DFT results

Sc5Si3(10-10) grown on Ti3B4(001) | r2SCAN+rVV10 | interface separation energy 2.79 J/m2 | shortest nearest-neighbor distance across the interface 2.21 Å | Φ(film) − Φ(substrate) -0.50 eV
P213 CoSi(100) on Pnma Cr3C2(001) | r2SCAN+rVV10 | interface separation energy 4.01 J/m2 | shortest nearest-neighbor distance across the interface 2.06 Å | Φ(film) − Φ(substrate) -0.152 eV
NiSi2(110) grown on Ti2InN(0001) | r2SCAN+rVV10 | interface separation energy 4.34 J/m2 | shortest nearest-neighbor distance across the interface 2.41 Å | Φ(film) − Φ(substrate) -0.17 eV
cubic ZnS(110) grown on SiGe(110), lattice match 2 | r2SCAN+rVV10 | interface separation work (W_sep) 1.28 J/m2 | distance between the closest film and substrate atoms 2.16 Å